First-principles data

rhombohedral Mn₅Nb₂Ti₃ (R3̄m, #166) by DFT (r2SCAN) → atomization energy per atom 4.36 eV per atom, N(EF) 0.95 per eV per atom
monoclinic Na₂NpO₆Sr₃ (C2/m, #12) by DFT (r2SCAN) → atomization energy per atom 5.20 eV per atom, calculated density 5.71 g/cm^3, heat of formation with spin-orbit effects included -2.789 eV per atom
tetragonal Ca₂La₅Y (I4/mmm, #139) by DFT (r2SCAN) → atomization energy per atom 3.44 eV per atom, calculated density 4.69 g/cm^3
AgI2Br (P21/c) by r²SCAN+rVV10 → atomization energy per atom 2.06 eV per atom, calculated density 5.48 g/cm^3, heat of formation with spin-orbit effects included -0.169 eV per atom
Na2PdF4 (P21/c) by DFT (r2SCAN) → atomization energy per atom 3.73 eV per atom, calculated density 4.04 g/cm^3
monoclinic As₂La₆N (P2₁/c, #14) by r²SCAN+rVV10 → atomization energy per atom 5.16 eV per atom, calculated density 6.54 g/cm^3
Li4U3NpS8 (R-3m) by DFT (r2SCAN) → atomization energy per atom 4.94 eV per atom, calculated density 6.02 g/cm^3, heat of formation with spin-orbit effects included -1.733 eV per atom
triclinic Al₂ClITe₂ (P1, #1) by AFQMC → atomization energy per atom 3.338 eV per atom
monoclinic BaNpRb₂Se₄ (P2/m, #10) by r²SCAN+rVV10 → atomization energy per atom 4.22 eV per atom, calculated density 5.22 g/cm^3, heat of formation with spin-orbit effects included -1.777 eV per atom
K3CuPd2F9 (C2/m) by DFT (r2SCAN) → atomization energy per atom 3.70 eV per atom, calculated density 4.25 g/cm^3
monoclinic Al₂Br₈Li (C2/m, #12) by r²SCAN+rVV10 → atomization energy per atom 3.07 eV per atom, calculated density 3.56 g/cm^3
tetragonal Ni₂Pd₉Zn (P4/mmm, #123) by DFT (r2SCAN) → atomization energy per atom 4.06 eV per atom, calculated density 11.14 g/cm^3
Na2Li2NpO4 (C2/m) by DFT (r2SCAN) → atomization energy per atom 4.74 eV per atom, calculated density 5.01 g/cm^3, heat of formation with spin-orbit effects included -2.405 eV per atom